First-principles data

Formula; Symmetry; System; Functional; Oxygen vacancy energy E_vac with the random-phase approximation (RPA) correction [eV]
O5Ru2; No. 15; point defect V(O)⁰; r2SCAN with the RPA's correction; 2.30